First-principles data

POF3 (P-3m1), energy: 40.6 | Cantera | retention temperature 124 K | sublimation temperature at 1 bar 213 K | enthalpy of sublimation at 1 bar 36.6 kJ/mol